Calculated properties

| crystal | symmetry | case | method | remark | result |
|---|---|---|---|---|---|
| CuPt-ordered In0.5Al0.5P | R3m, No. 160 | - | DFT-LDA | - | orientationally averaged effective hole mass (harmonic average) 0.249 m₀ |
| Bi2CdS3Cl2 | C2/m | - | r²SCAN | - | enthalpy of formation -0.74 eV/atom |
| TiO2-II | Pbcn, No. 60 | +1% [001] uniaxial strain, lateral dimensions fixed | Buckingham (force field) | - | lowest Γ-point phonon frequency excluding acoustic modes (imaginary reported as negative) 223.4 cm^-1 |
| RhNiTi2 | P4/mmm | - | GGA-PBEsol | without LO-TO splitting | highest phonon wavenumber at q = 0 (without LO–TO splitting) 303 cm^-1 |